First-principles data

Al3 Ba2 Ga4 Mg1 [P-4m2, No. 115] by r²SCAN (remark: metallic, and in good metals electrons carry most of the heat) => Pugh's ratio B/G 1.42, vl 4.62 km/s, shear wave velocity 2.79 km/s, mean sound velocity vm 3.08 km/s, Debye temperature 321 K, lower limit of lattice thermal conductivity 0.69 W/(m·K)
Ba2 In1 Sr1 [P4/mmm, No. 123] by r²SCAN => E_coh 2.36 eV atom⁻¹, density ρ 3.94 g/cm3
In8 Ni1 Sc2 [P4/mmm, No. 123] by SG4 => cell volume per atom 21.2 Å³ per atom
(001)-oriented Mo2 Ta1 Ti1 surface [Cmcm, No. 63], film thickness 4.5 Å by EAM (force field) => E_surf 1.91 J m-2
Br3 C1 Eu2 Li1 N2 [Fd-3m, No. 227] by r²SCAN => ΔHf -1.62 eV atom⁻¹
Br2 Cd1 O2 Sr2 [C2/m, No. 12] by r²SCAN => absolute value of the nuclear quadrupole coupling constant of bromine 24.5 MHz, highest-frequency Br NQR line 13.3 MHz
Co2 Si1 Sr1 [P6_3/mmc, No. 194] by r²SCAN => interband ε2 averaged over 800–2500 nm 11
(211)-oriented Hf1 Pa1 Tc2 surface [Fm-3m, No. 225] by r2SCAN+rVV10 => electron work function 3.54 eV